DFT results

Compound  Space group  Functional  Result
PbGeSi14  P-4m2  r²SCAN  unit cell volume 339.3 Å³; number of formula units Z 1
AgGa2AsSe2  I-4m2  r2SCAN+SOC  unit cell volume (Z = 2) 290.7 Å³; volume per atom 24.22 Å³